{"formula": "I4/mmm Y2BiO2(001) on Fd-3m MgAl2O4(100)", "xc": "r2SCAN+rVV10 with HSE06 band edges", "remark": "this method failed a lab check: a barrier's change between two metals on one substrate", "electron barrier [eV]": 3.28, "hole barrier [eV]": 3.99}
{"formula": "interface between ErAu₂ and Si(001)", "xc": "r2SCAN with HSE06 band edges", "remark": "this method failed its lab check; 4f levels left out", "electron barrier [eV]": -0.01, "hole barrier [eV]": 1.13}
{"formula": "hexagonal molybdenum mononitride (MoN)", "sg": "#194", "xc": "r²SCAN", "strain at the best match to GaN(0001) that keeps its symmetry [%]": 3.1, "smallest cell that fits GaN(0001) within 2% [Å²]": 61, "strain at the best simple match to GaN(0001) that keeps its symmetry [%]": 11.8, "strain at the best simple match to GaN(0001) [%]": 11.8}
{"formula": "tetragonal C2 Rh1 U2", "sg": "#139", "xc": "LDA", "energy of formation [eV/atom]": -0.21}
{"formula": "orthorhombic Al3 Ga1 Y3", "sg": "#44", "xc": "r²SCAN", "mean Bader charge (Y) [e]": 1.41, "mean Bader charge (Ga) [e]": -1.99, "mean Bader charge (Al) [e]": -0.75}
{"formula": "CsNpVI6", "sg": "P312", "xc": "r2SCAN+U+rVV10 shifted to the HSE06 gap", "refractive index at long wavelengths": 1.83, "electronic permittivity": 3.35, "refractive index at 589 nm": 1.87, "birefringence at long wavelengths": 0.043, "birefringence at 589 nm": 0.052, "Abbe number": 27}
{"formula": "cubic Al1 Lu1", "sg": "#221", "case": "uniaxially strained by +0.8% along [001]", "xc": "GGA-PBEsol", "lowest optical phonon at the zone centre (negative if imaginary) [cm⁻¹]": 242.2}
{"formula": "tetragonal Ru3 Ta1", "sg": "#139", "xc": "r²SCAN", "bulk modulus [GPa]": 295}
{"formula": "monoclinic Ag1 B1 F5", "sg": "#15", "xc": "r²SCAN", "elastic constant (C11) [GPa]": 58.4, "elastic constant (C12) [GPa]": 7.4, "elastic constant (C13) [GPa]": 43.4, "elastic constant (C22) [GPa]": 26.2, "elastic constant (C23) [GPa]": 15.6, "elastic constant (C33) [GPa]": 76.5}
{"formula": "TlHgV2Br8", "sg": "P1", "xc": "r2SCAN+U+rVV10", "electron density of states mass [m_e]": 2.0, "effective density of conduction states at 300 K [per cm³]": 6.9e+19, "distance to the next conduction band of its spin [eV]": 0.87, "distance to the conduction bottom of the other spin [eV]": 1.88, "hole mass [m_e]": 1.9, "hole density of states mass [m_e]": 2.0}
{"formula": "tetragonal cadmium silicon diphosphide (CdSiP₂)", "sg": "#122", "case": "T/K = 300", "xc": "r²SCAN", "median free path (heat carriers) [nm]": 390, "median speed (heat carriers) [km/s]": 2.8, "median lifetime (heat carriers) [ps]": 110}
{"formula": "rhombohedral Cu12 Dy2 Ga5", "sg": "#166", "xc": "r²SCAN", "width of hyperbolic range [eV]": 0.00, "mean interband ε2 from 800 to 2500 nm": 60}
{"formula": "orthorhombic B4 Fe7 Mn1", "sg": "#38", "xc": "r²SCAN", "largest atomic moment [μB]": 2.64, "magnetisation [T]": 2.00, "size of the spin polarisation at Fermi level [%]": 33, "lead of parallel spins over the best other order [meV per magnetic atom]": 98}
{"formula": "CuBC4N4", "sg": "P-43m", "xc": "r²SCAN", "energy of formation [eV/atom]": 0.17}
{"formula": "monoclinic As1 Ga3 P2", "sg": "#12", "xc": "PBEsol+D3", "computed widest gap near the Fermi level [eV]": 0.468, "computed gap between filled and empty levels [eV]": 0.468}
{"formula": "orthorhombic B1 Co1 Re1", "sg": "#62", "xc": "r²SCAN", "energy of formation [eV/atom]": -0.22}